Simulation summary

According to DFT (r2SCAN), BaSnN2 (I-42d) has a low-frequency dielectric constant of 18.0. At the r²SCAN+SOC level, tetragonal Ag8Al (001) (I4/mmm) (4.1 Å slab) (remark: doubtful: it includes the strain energy of another functional's geometry) shows a surface energy γ of 1.05 J/m^2.